Simulation summary

Compound, Space group, Functional, Remark, Net magnetic moment [μB per formula unit]
LuTi2Co3, "P4/mmm, no. 123", MS-PBEl, another spin order may be lower, 2.24